DFT results

When Li2GaGeO3N (space group Pmn21) is calculated with G0W0 from r2SCAN, the fast impact-ionisation onset E_onset (electrons, G0W0) is 11.7 eV, the calculated G0W0 quasiparticle gap used in the ionisation rate calculation is 4.24 eV, the onset energy of fast impact ionization for holes (G0W0) is 13.0 eV and the G0W0 quasiparticle lifetime of electrons 15 eV above the conduction band minimum is 3.13 fs.